Sc<sub>2</sub>(HPO<sub>3</sub>)<sub>3</sub> (#176) by DFT (r2SCAN) → mean on site force constant (Sc) 279 N/m, mean on site force constant (H) 158 N/m, mean on site force constant (P) 983 N/m, mean on site force constant (O) 348 N/m